r2SCAN meta-GGA run on Na2NiZnO4 (space group P2/m), +2.4% uniaxial strain along [100], other dimensions held finished: frequency of the lowest Γ-point optical mode (negative values denote imaginary frequencies) = 118.9 cm⁻¹
r2SCAN+SOC run on laurionite-type strontium hydroxide iodide, conduction-band electrons finished: Seebeck coefficient (1e+18 cm⁻³ doping, 900 K) = -502 uV/K, Seebeck coefficient (1e+19 cm⁻³ doping, 900 K) = -307 uV/K, Seebeck coefficient (1e+20 cm⁻³ doping, 900 K) = -144 uV/K